Computed values

formula & symmetry & theory & result \\
\hline
ScMoSnN & P$\bar{3}$m1 & HSE12+SOC & cell volume 124.6 Å³; number of formula units Z 2 \\
BaSrIr$_4$CuSb$_3$ & I2$_1$2$_1$2$_1$ & DFT-r2SCAN & unit cell volume (40 atoms) 857.0 Å³; volume per atom 21.42 Å³ \\
Ba$_6$Pd$_5$ & R$\bar{3}$ & DFT-r2SCAN & unit cell volume (hexagonal axes, Z = 3) 1022 Å³ \\
CuAu-ordered GaAs$_{0.5}$Sb$_{0.5}$ & P$\bar{4}$m2 & DFT (LDA) & conventional cell volume 99.79 Å³; number of atoms in the cell 4 \\
Nb12Ge3Sb & Fm-3 & DFT-r2SCAN & conventional cell volume 1114 Å³; number of atoms in the cell 64 \\
Zr$_4$Ta$_4$ZnAu$_3$ & I4mm & MACE-MPA-0 (machine-learned potential) & cell volume 461.8 Å³; number of atoms in the cell 24; volume per atom 19.24 Å³ \\
RbPbCl$_3$ & I4/mcm & DFT-r2SCAN & cell volume (Z = 4) 683.0 Å³ \\
LaPbAlTiO$_6$ & I$\bar{4}$m2 & DFT-r2SCAN & unit cell volume (20 atoms) 230.3 Å³; volume per atom 11.51 Å³ \\
HgSn & Pm$\bar{3}$m & PET-MAD-S 1.6 (machine-learned potential) & cell volume V (2 atoms) 51.49 Å³ \\
Zn & C2/m & r²SCAN+D3(BJ) & volume of the unit cell (6 atoms) 84.09 Å³ \\
PtTe$_2$ & P$\bar{3}$m1 & optB86b-vdW & volume of the conventional unit cell 75.12 Å³; number of formula units Z 1 \\
KCuTe$_2$ & P4/nmm & DFT-r2SCAN & cell volume V (Z = 2) 237.0 Å³; volume per atom 29.62 Å³ \\
CuS$_2$ & Pnnm & PET-OMat-S (machine-learned potential) & unit cell volume (6 atoms) 99.74 Å³ \\
In3Sn4 & C2/m & DFT-PBEsol & unit-cell volume (Z = 2) 398.8 Å³ \\
Ta$_5$Mo & Cmmm & DFT-HSE06 & unit cell volume 211.5 Å³; number of atoms in the cell 12 \\
Tm$_4$Fe$_3$Sb$_8$ & I222 & DFT-PBE & unit-cell volume (Z = 2) 701.1 Å³ \\
Ba2Ti3O8 & P4bm & DFT-r2SCAN & volume of the conventional unit cell 431.1 Å³; number of atoms in the cell 26 \\
zinc-blende InAs & F-43m & DFT-r2SCAN & cell volume 227.9 Å³; number of formula units Z 4 \\
In2RuSbO8 & P2/c & DFT-r2SCAN & unit cell volume (Z = 2) 284.9 Å³ \\
2H-Ag & - & DFT-r2SCAN & conventional cell volume (2 atoms) 34.68 Å³; volume per atom 17.34 Å³ \\
In3GaPSb3 & Pm & PBEsol+D3(BJ) & conventional cell volume 237.3 Å³; number of formula units Z 1 \\
SrCu2Ag3 & R3m & r²SCAN+SOC & cell volume (hexagonal axes, Z = 3) 344.3 Å³ \\
Li$_7$NbO$_4$F$_4$ & Fmm2 & DFT-HSE06 & volume of the unit cell 546.6 Å³; number of atoms in the cell 64 \\
Rh7Li & Fm-3m & PET-OMat-S (machine-learned potential) & cell volume V (Z = 4) 440.4 Å³ \\